DFT (r2SCAN) run on AuZn3 (space group P63/mmc) finished: unit cell volume = 118.4 Å³, number of atoms in the cell = 8, volume per atom = 14.80 Å³
PBE+D3(BJ) run on PtSeS (space group P-3m1) finished: unit cell volume = 110.5 Å³, number of formula units Z = 2
DFT-PBEsol run on CuNiH3 (space group Pm-3m) finished: unit cell volume (Z = 1) = 32.07 Å³
GFN1-xTB (tight binding) run on Ti3NbC2N2 (space group Cmmm) finished: unit cell volume (16 atoms) = 144.0 Å³
r²SCAN+D3(BJ) run on NO2 (space group P-1) finished: unit cell volume (6 atoms) = 77.46 Å³
r²SCAN+U run on CdMnSi2O6 (space group C2) finished: unit cell volume (40 atoms) = 480.8 Å³
DFT-PBEsol run on InGa3Al4N8 (space group P3m1) finished: unit cell volume = 182.3 Å³, number of atoms in the cell = 16
DFT (LDA) run on InAlAsP (space group R3m) finished: unit cell volume (hexagonal axes) = 282.9 Å³, number of formula units Z = 3, volume per atom = 23.57 Å³
hybrid DFT (HSE06) run on Na18MnV5Cl36 (space group P2) finished: unit cell volume (60 atoms) = 1568 Å³
r²SCAN+rVV10 run on anti-K2NiF4-type Sr4P2O finished: unit cell volume (14 atoms) = 365.1 Å³, volume per atom = 26.08 Å³
PET-OMat-S (machine-learned potential) run on HfWN2 (space group P-6m2) finished: unit cell volume (Z = 1) = 44.07 Å³
PET-OMat-S (machine-learned potential) run on Cu3Bi (space group I4/mmm) finished: unit cell volume (Z = 2) = 129.7 Å³
DFT (r2SCAN) run on ScRhPdBi (space group F-43m) finished: unit cell volume = 290.2 Å³, number of atoms in the cell = 16
DFT-PBEsol run on face-centered cubic Cs finished: unit cell volume (4 atoms) = 438.2 Å³
DFT-PBEsol run on Y3GeN (space group P4/mbm) finished: unit cell volume = 203.0 Å³, number of formula units Z = 2, volume per atom = 20.30 Å³
MS-PBEl run on CrNbC2 (space group Pmm2) finished: unit cell volume (Z = 1) = 39.66 Å³
DFT-PBEsol run on MgCdMn4S2Se4 (space group P1) (remark: not the ground state) finished: unit cell volume = 290.0 Å³, number of atoms in the cell = 12, volume per atom = 24.17 Å³
hybrid DFT (HSE06) run on Sc9Hf2Zr (space group Immm) finished: unit cell volume (Z = 2) = 584.7 Å³
PET-OMat-S (machine-learned potential) run on rhombohedral Bi (space group R-3m) finished: unit cell volume (hexagonal axes, 6 atoms) = 219.9 Å³
DFT (r2SCAN) run on Ti2N2O (space group I4/mmm) finished: unit cell volume = 141.5 Å³, number of atoms in the cell = 10, volume per atom = 14.15 Å³
DFT-PBE run on PdCl2 (space group Immm) finished: unit cell volume (Z = 2) = 156.3 Å³
rev-vdW-DF2 run on vacancy-ordered double perovskite Cs2ZrBr6 finished: unit cell volume = 1262 Å³, number of atoms in the cell = 36
PET-OMAD-S (machine-learned potential) run on Tl2TeS4 (space group I4/m) finished: unit cell volume = 384.9 Å³, number of atoms in the cell = 14, volume per atom = 27.49 Å³
DFT-PBEsol run on TaNiSi3 (space group Cmmm) finished: unit cell volume (Z = 4) = 280.3 Å³, volume per atom = 14.01 Å³
DFT-PBE run on H2SO4 (space group C2/c) finished: unit cell volume (Z = 4) = 392.0 Å³
DFT (r2SCAN) run on YIrSn (space group Pnma) finished: unit cell volume = 254.5 Å³, number of atoms in the cell = 12
PET-MAD-S 1.6 (machine-learned potential) run on MgCd5S6 (space group C222) finished: unit cell volume = 597.0 Å³, number of atoms in the cell = 24
r²SCAN+D3(BJ) run on CsNa2SbO4 (space group I-42m) finished: unit cell volume = 284.8 Å³, number of formula units Z = 2
PET-MAD-S 1.6+D3(BJ) (machine-learned potential) run on Al10P8SbAs (space group Pm) finished: unit cell volume = 424.8 Å³, number of formula units Z = 1
DFT (r2SCAN) run on Sr7GeN6 (space group Pbcn) finished: unit cell volume (56 atoms) = 1049 Å³
DFT (r2SCAN) run on Ta4WMo3 (space group Fmmm) finished: unit cell volume = 1070 Å³, number of formula units Z = 8, volume per atom = 16.72 Å³
r²SCAN+rVV10 run on Sc5Te4Se4 (space group R3m) finished: unit cell volume (hexagonal axes) = 1045 Å³, number of formula units Z = 3, volume per atom = 26.79 Å³